Calculated properties

compound, symmetry, theory, result
SiSn, #186, r2SCAN meta-GGA, unit cell volume 326.5 Å³; number of formula units Z 6
Pd₇Al, #139, GFN1-xTB (tight binding), unit cell volume 246.3 Å³; number of atoms in the cell 16